With r2SCAN+U, we obtain for ZnV2O4 (zinc vanadium oxide) (Cm, #8) a 44 component of the elastic stiffness tensor in Voigt notation of 53.3 GPa, a 55 component of the elastic stiffness tensor in Voigt notation of 56.6 GPa, a 66 component of the elastic stiffness tensor in Voigt notation of 63.9 GPa, a 15 component of the elastic stiffness tensor in Voigt notation of -16.6 GPa, a 25 component of the elastic stiffness tensor in Voigt notation of 20.6 GPa and a 35 component of the elastic stiffness tensor in Voigt notation of -1.8 GPa.
Calculations on ordered Sr0.2Ca0.8Au (P4/mmm, #123) with r2SCAN yield an imaginary part of the interband dielectric function at 0.5 eV of 11, an imaginary part of the interband dielectric function at 0.75 eV of 5.1, an imaginary part of the interband dielectric function at 1 eV of 3.6, an imaginary part of the interband dielectric function at 1.25 eV of 3.5, an imaginary part of the interband dielectric function at 1.5 eV of 3.3 and an imaginary part of the interband dielectric function at 2 eV of 3.6.
Calculations on the Ta 4f XPS peak of Ta3AlC2 MAX phase (reference: tantalum, in space group 229) with r2SCAN yield a binding energy relative to the Fermi level of 23.14 eV, a core-level ΔEb of 1.54 eV, an initial-state contribution to the core-level shift of 1.33 eV and a core-level shift due to final-state effects of 0.21 eV.
With r2SCAN+rVV10, we obtain for amorphous Sn0.76Ga0.24O1.88 (remark: a learned potential made the glass) a Cahill-Pohl lower limit to the thermal conductivity at room temperature of 1.0 W/m-K, a Cahill–Pohl κ_min in the high-temperature limit of 1.1 W/m-K, a speed of sound (longitudinal) of 5.40 km s⁻¹ and a transverse elastic wave velocity of 2.83 km s⁻¹.